Crystal, Space group, Method, Result
Y₃Au₂Pd₃, P6̄2m, r2SCAN, cell volume V 168.4 Å³; number of atoms in the cell 8; volume per atom 21.05 Å³
Zr2CoB6, Pbam, r2SCAN, cell volume (Z = 4) 336.6 Å³
TaP, Fm-3m, r2SCAN, cell volume V 128.3 Å³; number of formula units Z 4
Ca3Ni6Zn2, Im-3m, r2SCAN, volume of the unit cell (Z = 4) 692.6 Å³
YZn2Al2, I4/mmm, r2SCAN+rVV10, cell volume 179.9 Å³; number of formula units Z 2; volume per atom 17.99 Å³
CuAlSe₂ (copper aluminium diselenide), P6₃/mmc, PET-MAD-S 1.6 (machine-learned potential), cell volume (Z = 2) 175.6 Å³
Pd₅Al, P4/mmm, LAK, cell volume (6 atoms) 94.86 Å³
chalcopyrite copper indium diselenide, -, PBE+D3(BJ), cell volume (16 atoms) 393.2 Å³; volume per atom 24.58 Å³